orthorhombic YF₃ (111) grown on rhombohedral KTbS₂ (101̄1); r²SCAN+rVV10 with HSE06 band edges (remark: 4f levels left out); VBM of YF₃ relative to KTbS₂: -4.90 eV; CBM of YF₃ relative to KTbS₂: 2.27 eV
Fm-3m CeO2(111) on P63/mmc GaSe(0001); r²SCAN+rVV10 with HSE06 band edges; VBM of CeO₂ relative to GaSe: -1.52 eV; CBM of CeO₂ relative to GaSe: 0.159 eV
cubic ZnSe (110) grown on cubic OsSi (110); r²SCAN+rVV10 with HSE06 band edges; VBM of ZnSe relative to OsSi: -1.23 eV; CBM of ZnSe relative to OsSi: 0.322 eV
tetragonal AgAlS₂ (110) grown on zircon-type HfSiO₄ (101); r²SCAN+rVV10 with HSE06 band edges; VBM of AgAlS₂ relative to HfSiO₄: 2.25 eV; CBM of AgAlS₂ relative to HfSiO₄: -1.85 eV
P-3m1 AgScSe2(10-10) on P63/mmc WSe2(0001); r²SCAN+rVV10 with HSE06 band edges; VBM of AgScSe₂ relative to WSe₂: -0.647 eV; CBM of AgScSe₂ relative to WSe₂: -0.712 eV
P4/nmm SmSF(001) on Pm-3m KMgF3(100); r²SCAN+rVV10 with HSE06 band edges (remark: 4f levels left out); VBM of SmSF relative to KMgF₃: 2.09 eV; CBM of SmSF relative to KMgF₃: -5.67 eV
orthorhombic AlGaN₂ (100) [wurtzite (11-20)] grown on rhombohedral KLaO₂ (101̄4); r²SCAN+rVV10 with HSE06 band edges; VBM of AlGaN₂ relative to KLaO₂: 2.31 eV; CBM of AlGaN₂ relative to KLaO₂: 1.57 eV
rock-salt MgO (100) grown on hexagonal AlN (101̄0); r²SCAN+rVV10 (remark: this method missed its lab check); VBM of MgO relative to AlN: -0.92 eV; CBM of MgO relative to AlN: -0.05 eV [expt.: the interface of AlN with MgO: valence band offset = 0.2 eV (AlN's edge is the higher, film, XPS), conduction band offset = 1.5 eV (MgO's edge is the higher, film, XPS)]
rhombohedral B (101̄1) grown on cubic SrO (100); r²SCAN+rVV10 with HSE06 band edges; VBM of B relative to SrO: 4.04 eV; CBM of B relative to SrO: 1.32 eV
tetragonal CuGaSe₂ (110) grown on tetragonal Ga₂AsP (112) [zincblende (110)], fit 2; hybrid DFT (HSE06) (remark: not checked against measurements); VBM of CuGaSe₂ relative to Ga₂AsP: -0.08 eV; CBM of CuGaSe₂ relative to Ga₂AsP: -0.48 eV
PbFCl-type NdOCl (001) grown on tetragonal BiOF (001); r²SCAN+rVV10 with HSE06 band edges (remark: 4f levels left out); VBM of NdOCl relative to BiOF: 0.81 eV
Fm-3m KF(100) on Ibam Na3AgO2(001); r²SCAN+rVV10 with HSE06 band edges; VBM of KF relative to Na₃AgO₂: -5.08 eV; CBM of KF relative to Na₃AgO₂: 1.02 eV
orthorhombic GeAsSe (001) grown on cubic LiCl (100); r²SCAN+rVV10 with HSE06 band edges; VBM of GeAsSe relative to LiCl: 1.67 eV; CBM of GeAsSe relative to LiCl: -3.94 eV
orthorhombic ZnSiN₂ (100) grown on cubic Ca₃BiN (100); r²SCAN+rVV10 with HSE06 band edges; VBM of ZnSiN₂ relative to Ca₃BiN: -3.87 eV; CBM of ZnSiN₂ relative to Ca₃BiN: 0.304 eV
hexagonal SrCuAs (101̄0) grown on cubic MgRh₂O₄ (100); r²SCAN+rVV10 with HSE06 band edges; VBM of SrCuAs relative to MgRh₂O₄: 1.42 eV; CBM of SrCuAs relative to MgRh₂O₄: -1.18 eV
I-42d CuAlS2(110) on Cc Ga2Se3(010); r²SCAN+rVV10 with HSE06 band edges; VBM of CuAlS₂ relative to Ga₂Se₃: 0.0451 eV; CBM of CuAlS₂ relative to Ga₂Se₃: 1.12 eV
hexagonal MnTe (0001) grown on orthorhombic SrGd₂O₄ (100); r²SCAN+rVV10 with HSE06 band edges (remark: 4f levels left out); VBM of MnTe relative to SrGd₂O₄: 0.0779 eV; CBM of MnTe relative to SrGd₂O₄: -3.94 eV
C2/m AlNbO4(001) on P4mm PbTiO3(100); r²SCAN+rVV10 with HSE06 band edges; VBM of AlNbO₄ relative to PbTiO₃: -1.31 eV; CBM of AlNbO₄ relative to PbTiO₃: 0.95 eV
orthorhombic Zr₃N₄ (101) grown on rhombohedral NaHF₂ (011̄2); r²SCAN+rVV10 with HSE06 band edges; VBM of Zr₃N₄ relative to NaHF₂: 6.41 eV; CBM of Zr₃N₄ relative to NaHF₂: -1.05 eV
Ibam SiSe2(110) on I41/amd NbBO4(110); r²SCAN+rVV10 with HSE06 band edges; VBM of SiSe₂ relative to NbBO₄: 2.99 eV; CBM of SiSe₂ relative to NbBO₄: 1.34 eV
cubic AlAs (110) grown on hexagonal WSe₂ (0001), fit 2; r²SCAN+rVV10 with HSE06 band edges; VBM of AlAs relative to WSe₂: -0.679 eV; CBM of AlAs relative to WSe₂: -0.115 eV
Pm-3m BaZrO3(100) on P21/c As2Se3(010); r²SCAN+rVV10 with HSE06 band edges; VBM of BaZrO₃ relative to As₂Se₃: -0.978 eV; CBM of BaZrO₃ relative to As₂Se₃: 1.74 eV
cubic Si (110) grown on tetragonal CuAlS₂ (110), fit 2; r²SCAN+rVV10 with HSE06 band edges (remark: not checked against measurements); VBM of Si relative to CuAlS₂: 1.38 eV; CBM of Si relative to CuAlS₂: -0.64 eV
tetragonal ThOS (001) grown on tetragonal BaTiO₃ (100); r²SCAN+rVV10 with HSE06 band edges; VBM of ThOS relative to BaTiO₃: -0.0755 eV; CBM of ThOS relative to BaTiO₃: -1.51 eV